First-principles data

1. W2MoTe2Se4 in P3m1: r2SCAN + SOC valence spin splitting 190 meV, conduction spin splitting 0.00 meV
2. AgAlCu in Ama2: r2SCAN resistivity at 300 K 6 μΩ cm
3. CdUO4 in R-3m: r2SCAN formation energy -2.6 eV/atom
4. BaLa4Se5 in C2/m: r2SCAN+rVV10 calculated band gap 0.0 eV
5. Ce2Co15Ga2 in R-3m, (10-14) surface: r2SCAN surface energy 2.0 J/m2
6. Na3BiCr2S6 in C2/m: r2SCAN electron mass (at 8° from [101]) 0.90 m_e, electron mass (along b) 1.4 m_e, electron mass (at 12° from [10−1]) 5.9 m_e
7. 4H-CSi, La replacing Si, 2a site at (0, 0, 0): r2SCAN with HSE06 band edges zero phonon line (electron capture at charge 0) 1.84 eV, relaxation energy (electron capture at charge 0) 0.42 eV, mean phonon energy (electron capture at charge 0) 71 meV, lower bound on the Huang Rhys factor (electron capture at charge 0) 6.0, classical barrier to nonradiative capture (electron capture at charge 0) 1.18 eV, emission peak if radiative (electron capture at charge 0) 1.41 eV
8. ordered GeSe1.5S0.5 in Cm: r2SCAN+rVV10 electron effective mass 0.53 m_e
9. anti-Ruddlesden-Popper Ca4OSb2: r2SCAN density 3.90 g/cm³, energy above competing phases -71 meV/atom, cohesive energy 4.18 eV/atom
10. BiIn in P4/nmm, mobile electrons: r2SCAN + SOC (remark: The undoped crystal's own electrons and holes change the coefficient by 10 μV/K or more up to 10²⁰ per cm³ at 300 K, up to 10²¹ at 600 K and up to 10²¹ at 900 K, and the second set's often at heavier doping and lower temperature too. Those values, of which some even have their sign reversed, hang on the overlap, and on giving electrons and holes the same relaxation time. r2SCAN can close a real gap. HSE06 gives these bands no gap) Seebeck coefficient at 300 K (doping 1e+18 per cm³) 34 μV/K, Seebeck coefficient at 300 K (doping 1e+19 per cm³) 34 μV/K, Seebeck coefficient at 300 K (doping 1e+20 per cm³) 25 μV/K, Seebeck coefficient at 300 K (doping 1e+21 per cm³) -34 μV/K
11. NbS4 in C2/c: r2SCAN+rVV10 electron density of states mass 1.5 m_e, effective density of conduction states at 300 K 4.5e+19 per cm³, distance to the next conduction band 0.11 eV, hole mass 0.93 m_e, hole density of states mass 3.7 m_e, effective density of valence states at 300 K 1.8e+20 per cm³
12. ordered Ba0.75Sr0.25O in Pm-3m, mobile electrons: HSE06 + SOC Seebeck coefficient at 600 K (doping 1e+18 per cm³) -605 μV/K, Seebeck coefficient at 600 K (doping 1e+19 per cm³) -408 μV/K, Seebeck coefficient at 600 K (doping 1e+20 per cm³) -216 μV/K, Seebeck coefficient at 600 K (doping 1e+21 per cm³) -70 μV/K
13. PbCd3Te4 in Cm: HSE06 mean distance from the Te site to its first shell of neighbours 2.908 Å
14. Ag3AsSe4 in Pmn21: r2SCAN+rVV10 non-polar reference's energy above the crystal 96.8 meV/atom
15. Ca6HfO8 in Fm-3m: r2SCAN + SOC valence split off energy 0.082 eV, valence spin splitting 0.00 meV, valence spin splitting coefficient α 0.00 eV Å, conduction split off energy 0.039 eV, conduction spin splitting 0.00 meV
16. Sr2Rh4PtB4 in Fmmm: r2SCAN states at Fermi level with spin-orbit coupling 0.09 per eV per atom